Calculated properties

rhombohedral Bi2Te3(0001) covered by H-phase Ti2AlN(0001) by r²SCAN+rVV10 -> smallest cross-interface atomic separation 2.67 Å
orthorhombic SrBi2Ta2O9(100) covered by orthorhombic Y3Ge5(011) by r²SCAN+rVV10 -> smallest cross-interface atomic separation 2.20 Å, interface dipole Δ -2.22 eV
monoclinic Ta2O5(100) covered by SiO2(101) [P4_12_12] by r²SCAN+rVV10 -> smallest cross-interface atomic separation 1.64 Å
cubic GeTe(100) covered by TaN(10-10) [P-6m2] by r²SCAN+rVV10 -> smallest cross-interface atomic separation 2.08 Å, interface dipole Δ 0.73 eV